Within r²SCAN+rVV10, ZrMnTe₃ [P2₁/m] is found to have a gap slope with pressure of -28.8 meV/GPa, a computed gap slope with log volume of 1.53 eV, a computed least direct gap slope with log volume of 0.53 eV, a log moment slope with log volume of 0.18 and a hydrostatic bulk modulus of 53.1 GPa.

Within r²SCAN+rVV10, Bi₂TlCl₇ [P1̄] is found to have a gap slope with pressure of -48.9 meV/GPa, a computed gap slope with log volume of 0.97 eV, a computed least direct gap slope with log volume of 1.56 eV and a hydrostatic bulk modulus of 19.9 GPa.

Within r²SCAN+rVV10, C₉H₁₁NO₆S [P1̄] is found to have a gap slope with pressure of -3.3 meV/GPa, a computed gap slope with log volume of 0.05 eV, a computed least direct gap slope with log volume of 0.22 eV and a hydrostatic bulk modulus of 14.1 GPa.

PdCrSnO6 [P42nm] was studied in DFT-r2SCAN, where its gap slope with pressure equals 4.9 meV/GPa, its computed gap slope with log volume equals -1.11 eV, its computed least direct gap slope with log volume equals -0.86 eV, its log moment slope with log volume equals 0.50 and its hydrostatic bulk modulus equals 227 GPa.

HoCuS2 [Pnma] was studied in DFT-r2SCAN (remark: 4f levels left out), where its gap slope with pressure equals -16.1 meV/GPa, its computed gap slope with log volume equals 1.28 eV, its computed least direct gap slope with log volume equals 0.44 eV and its hydrostatic bulk modulus equals 79.5 GPa.

Within r²SCAN+U, double perovskite OsFeCa₂O₆ is found to have a gap slope with pressure of -5.5 meV/GPa, a computed gap slope with log volume of 0.99 eV, a computed least direct gap slope with log volume of -1.63 eV, a log moment slope with log volume of 0.16 and a hydrostatic bulk modulus of 180 GPa.

WSnCu₆S₈ [F4̄3m] was studied in DFT-r2SCAN, where its gap slope with pressure equals 34.0 meV/GPa, its computed gap slope with log volume equals -2.17 eV and its hydrostatic bulk modulus equals 63.6 GPa.

As measured, CuBaO2 (Im-3m) has a bulk modulus of 114 GPa. Within DFT-r2SCAN, CuBaO₂ [Cmcm] is found to have a gap slope with pressure of 1.5 meV/GPa, a computed gap slope with log volume of -0.13 eV, a computed least direct gap slope with log volume of -0.20 eV, a log moment slope with log volume of -0.10 and a hydrostatic bulk modulus of 83.5 GPa.

MoCr₂Ba₃O₉ [P6₃/mmc] was studied in r²SCAN+U, where its gap slope with pressure equals -17.6 meV/GPa, its computed gap slope with log volume equals 2.46 eV, its computed least direct gap slope with log volume equals 2.25 eV, its log moment slope with log volume equals 0.28 and its hydrostatic bulk modulus equals 140 GPa.

K6Na14ZnTl18 [Pm-3] was studied in DFT-r2SCAN, where its gap slope with pressure equals -2.2 meV/GPa, its computed gap slope with log volume equals 0.04 eV, its computed least direct gap slope with log volume equals -0.25 eV and its hydrostatic bulk modulus equals 19.1 GPa.

ordered W₀.₇₅Mo₀.₂₅Te₁.₅Se₀.₅ [P6̄m2] was studied in r²SCAN+rVV10, where its gap slope with pressure equals 33.6 meV/GPa, its computed gap slope with log volume equals -1.18 eV, its computed least direct gap slope with log volume equals -1.18 eV and its hydrostatic bulk modulus equals 35.2 GPa.

MnNaSb [P4/nmm] was studied in DFT-r2SCAN, where its gap slope with pressure equals -44.0 meV/GPa, its computed gap slope with log volume equals 1.41 eV, its computed least direct gap slope with log volume equals 0.93 eV, its log moment slope with log volume equals 0.22 and its hydrostatic bulk modulus equals 32.2 GPa.

AlCuCsF₆ [Pnma] was studied in DFT-r2SCAN, where its gap slope with pressure equals 21.4 meV/GPa, its computed gap slope with log volume equals -1.07 eV, its computed least direct gap slope with log volume equals -1.07 eV, its log moment slope with log volume equals -0.05 and its hydrostatic bulk modulus equals 50.0 GPa.